Calculated properties

monoclinic Y2NiGa (P2_1/m) by r2SCAN, for its lowest face -> E_surf 0.90 J m-2, work function Φ 2.84 eV